* Ba3AlSb3 (space group Cmce): DFT (r2SCAN) cell volume (56 atoms) 2195 Å³
* SnTiN2Cl2 (space group Pmm2): SevenNet-0+D3(BJ) (machine-learned potential) cell volume 108.1 Å³, number of formula units Z 1
* chalcopyrite CuGaS2 (space group I-42d): PET-OMAD-S (machine-learned potential) cell volume 292.3 Å³, number of atoms in the cell 16
* Ru4GeSi3 (space group R3): DFT (LDA) cell volume (hexagonal axes) 312.8 Å³, number of atoms in the cell 24
* CaCu2Ga3 (space group P6/mmm): DFT (r2SCAN) cell volume (6 atoms) 99.24 Å³
* TaTe2 (space group P63/mmc): PBE+D3(BJ) cell volume (6 atoms) 151.9 Å³
* As2O3 (space group R3m): r2SCAN+D3(BJ) cell volume (hexagonal axes, Z = 3) 267.8 Å³
* Sr14Sn3As12 (space group R3): DFT (r2SCAN) cell volume (hexagonal axes, 87 atoms) 2593 Å³
* LaLuTa2O8 (space group C2): hybrid DFT (HSE06) cell volume (24 atoms) 307.5 Å³
* LiWN2 (space group P63/mmc): DFT (r2SCAN) cell volume 76.80 Å³, number of formula units Z 2
* PdPtIn2 (space group P4/mmm): SevenNet-l3i5 (machine-learned potential) cell volume 72.89 Å³, number of formula units Z 1
* Li2EuIn2Ge2 (space group R-3m): r2SCAN+rVV10 cell volume (hexagonal axes, Z = 3) 439.9 Å³, volume per atom 20.95 Å³
* Mn4Fe3Ni (space group P4/mmm): DFT (PBEsol) cell volume 87.36 Å³, number of atoms in the cell 8
* A15 Mo3Pt (space group Pm-3n): DFT (LDA) cell volume 119.8 Å³, number of atoms in the cell 8, volume per atom 14.97 Å³
* Sr2MnZnO2Se2 (space group P3m1): PET-OMat-S (machine-learned potential) cell volume 175.6 Å³, number of formula units Z 1
* Mn3Fe5 (space group Cmmm): DFT (r2SCAN) cell volume (Z = 2) 197.4 Å³